We ran r2SCAN+D4 on HgO (space group P3221) (+2.4% uniaxial strain along [0001], other dimensions held) and found that its strain energy is 2.106 meV/atom and its uniaxial tensile stress (negative in compression) is 1.699 GPa. When orthorhombic Sn5AsP4 (space group Immm) is calculated with DFT (r2SCAN) (remark: metallic, and in good metals electrons carry most of the heat), the Pugh's ductility index (B/G) is 1.67, the longitudinal sound velocity is 4.88 km s⁻¹, the transverse sound velocity is 2.82 km s⁻¹, the vm is 3.13 km s⁻¹, the Debye temperature θD is 333 K and the glass limit of κ_lat is 0.75 W/(m K).